Task: estimate the r2SCAN meta-GGA result for the (100) surface of TiCoNiZn [I-4m2] (5.8 Å film).
Answer: WF 4.4 eV

Task: estimate the r2SCAN meta-GGA result for Ca1 N1 Ni1 P1 [P4/nmm].
Answer: reflectance trough wavelength 670 nm and reflectance at the local minimum of the reflection spectrum 12 %

Q: What does r2SCAN+rVV10 give for Li(110) on Ti-ended Ti5Si3(10−11) (Mn5Si3 structure)?
A: The interface separation energy is 1.84 J m-2, the work of adhesion Wad (at most 2γ_metal) is 1.10 J m-2, the Young–Dupré contact angle is 0 degrees and the metal–substrate distance is 1.69 Å.

Q: What does r2SCAN+U give for Li1 Mo2 O6 Ta1 [R3]?
A: The Néel temperature TN is 68 K, the mean-field critical temperature is 97 K, the asymptotic Curie temperature is -72 K, the energy span of the magnon dispersion is 19 meV and the maximum magnon velocity v_max is 5.4 km/s.

Task: estimate the optB86b-vdW result for Al2 Ga1 In3 S15 Zn6 [P31m].
Answer: formation energy -0.8 eV per atom

Task: estimate the PBEsol+D3 result for Ca2 F1 P1 [Pmmn] ((001)-plane biaxial strain: +2%) (remark: without LO-TO splitting).
Answer: highest optical phonon frequency at Γ 355 1/cm

Q: What does r2SCAN meta-GGA give for La1 Pd1 [Cmcm] (remark: without LO-TO splitting)?
A: The highest optical phonon frequency at Γ is 120 1/cm.

Task: estimate the r2SCAN+rVV10 result for the PtCoO2(0001) [R-3m]/Ta2AlC(0001) [P63/mmc] interface.
Answer: work of separation per unit area 7.73 J m-2, shortest distance across the interface 2.46 Å and Φ(PtCoO2) − Φ(Ta2AlC) 0.514 eV

Q: What does r2SCAN with HSE06 band edges give for Ba on Rb's site in Rb2NaHoF6 [I4/m] (remark: further charges may be stable)?
A: The PL FWHM (300 K, hole capture, initial charge 0) is 0.80 eV.

Q: What does PBEsol+DMFT give for Ag5 Co4 Nb1 [P4/mmm]?
A: The highest long-lived on-site d-electron moment in the paramagnetic (PM) phase is 1.746 μB and the largest instantaneous d-shell moment m_inst is 1.904 μB.

Task: estimate the r2SCAN meta-GGA result for a Hf_Ir× center in Fe1 Hf1 Ir1 Ti1 [F-43m] (relative to the pure elements, supercell of 32 atoms) (remark: doubtful).
Answer: E_form 3.9 eV

Q: What does r2SCAN+DMFT at 600 K give for O7 Sr1 V3 [Pmmn]?
A: The share of the density of states projected onto magnetic ions at the poorer gap edge in dynamical mean-field theory (0 if there is no gap or a wide band sets it) is 85 %.

Q: What does r2SCAN+rVV10 give for C14H15BrClN3O3 [P-1]?
A: The electron band mass is 3.20 m_e.

Q: What does r2SCAN+D3(BJ)-ATM give for Ag2CdI4 [P-42m]?
A: The lowest optical-branch frequency at the BZ center (negative for an imaginary mode) is 24.13 1/cm, the average ε∞ is 4.436, the directionally averaged long-wavelength refractive index is 2.106 and the Δn (ne − no) is 0.007.

Q: What does HSE06 hybrid DFT give for the (001) surface plane of usovite (Ba2CaMgAl2F14) (terminated by F over Mg, from the bulk band edges)?
A: The E_vac − E_CBM is 0.4 eV.

Task: estimate the r2SCAN meta-GGA result for Al1 Cu4 Lu1 [Cmmm].
Answer: plasma energy ħω_p 6.50 eV, square root of the mean-square Fermi velocity 7.22 ×10⁵ m/s, interconnect figure of merit ρλ 8.90 ×10⁻¹⁶ Ω m², minimum plasma frequency 5.84 eV, largest principal value of ωp 6.96 eV and figure of merit ρλ along the optimal transport axis 7.80 ×10⁻¹⁶ Ω m²

Task: estimate the r2SCAN+rVV10 result for Al2 Ba1 Te4 [P4/nbm] (evaluated at temperature T = 300 K).
Answer: median MFP of heat-carrying phonons 29 nm, median heat-carrier speed 1.6 km/s and median relaxation time τ of the heat carriers 17 ps

Q: What does r2SCAN meta-GGA give for ferroselite (iron diselenide)?
A: The G is 102 GPa and the modulus of elasticity is 240 GPa.

Task: estimate the r2SCAN+rVV10 result for As1 Ca1 Se3 [P1].
Answer: C44 17.4 GPa, C55 12.3 GPa, C66 13.2 GPa, C14 -1.3 GPa, C15 -6.4 GPa and C16 1.5 GPa

Q: What does r2SCAN+rVV10 give for Pbam Y4C5(100) on Fm-3m Li2S(110) (remark: this method failed a lab check: work of separation)?
A: The work of separation per unit area is 0.850 J m-2.

Q: What does r2SCAN meta-GGA give for Sr3Mg4Ge4 [Immm]?
A: The N_4d(EF) of Sr in states/(eV·Sr atom) is 0.14, the N_4s(EF) of Ge in states/(eV·Ge atom) is 0.012 and the N_4p(EF) of Ge in states/(eV·Ge atom) is 0.11.

Task: estimate the PBE0 result for F on O's site next to N on O's site in cubic Sc2O3 [Ia-3].
Answer: E_bind (positive means attraction) for F_O• + N_O•• ⇌ (F_O-N_O)••• -0.33 eV, E_bind (positive means attraction) for F_O• + N_O• ⇌ (F_O-N_O)•• -0.09 eV, E_bind (positive means attraction) for F_O• + N_O× ⇌ (F_O-N_O)• 0.10 eV, E_bind (positive means attraction) for F_O• + N_O′ ⇌ (F_O-N_O)× 0.34 eV, E_bind (positive means attraction) for F_O× + N_O′ ⇌ (F_O-N_O)′ 0.05 eV and E_bind (positive means attraction) for F_O′ + N_O′ ⇌ (F_O-N_O)′′ -0.21 eV

Task: estimate the r2SCAN shifted to the HSE06 gap + SOC result for bismuth sulfobromide [Pnma].
Answer: index of refraction along a at a wavelength of 589 nm 3.34, refractive index nb at 589 nm 3.51 and real part of the refractive index for E ∥ c at 589 nm 3.32

Task: estimate the r2SCAN meta-GGA result for Al5 La2 Pd4 [Fmmm].
Answer: hyperbolic window width 0.00 eV and mean imaginary part of the interband dielectric function from 800 to 2500 nm 37